Ca<sub>4</sub>Sb<sub>2</sub>N (I4/mmm), (100)-oriented surface, 4.7 Å film by PET-OMAD-S (machine-learned potential) -> surface energy 0.68 J m-2
BaY<sub>2</sub>ZnO<sub>5</sub> (Pnma) by r²SCAN -> per-axis rms displacement of Ba atoms from equilibrium at 0 K 0.037 Å, per-axis rms displacement of Y atoms from equilibrium at 0 K 0.034 Å, per-axis rms displacement of Zn atoms from equilibrium at 0 K 0.040 Å, per-axis rms displacement of O atoms from equilibrium at 0 K 0.058 Å
Fe<sub>5</sub>Co<sub>3</sub> (Pn-3m) by r²SCAN -> shear modulus G 109 GPa, modulus of elasticity 277 GPa
ZrCuSn (Pnma) by Ziman's formula (on r2SCAN's electron-phonon coupling, with PBEsol's spin-orbit correction) -> r2SCAN phonon-limited temperature coefficient of resistivity α at 300 K with any correction for spin-orbit coupling 0.355 % per K